Calculated properties

Calculations on Ca(SH)I (P63mc) with r2SCAN+rVV10 yield a unit cell volume of 215.6 Å³ and a number of formula units Z of 2.
Calculations on MgTlO6Br (P-31c) with MACE-MPA-0 (machine-learned potential) yield a unit-cell volume (Z = 2) of 218.0 Å³ and a volume per atom of 12.11 Å³.
With r2SCAN, we obtain for Zr2RuSb2 (Pn-3m) a volume of the unit cell (Z = 2) of 236.9 Å³.
With optPBE-vdW, we obtain for V2NiSi2 (Immm) a volume of the unit cell of 128.8 Å³ and a number of atoms in the cell of 10.
Calculations on intermetallic Zr2RuNiBi2 (I-42d) with LC-ωPBE yield a unit cell volume of 483.4 Å³ and a number of formula units Z of 4.
Calculations on V2SiC (P63/mmc) with r2SCAN yield a cell volume V (Z = 2) of 89.36 Å³ and a volume per atom of 11.17 Å³.
Calculations on SnIn2Se2Te2 (I-4m2) with PBEsol yield a unit cell volume of 394.7 Å³, a number of atoms in the cell of 14 and a volume per atom of 28.19 Å³.
With SevenNet-l3i5 (machine-learned potential), we obtain for SnGe2SiO8 (Pmmm) a volume of the unit cell of 120.0 Å³ and a number of formula units Z of 1.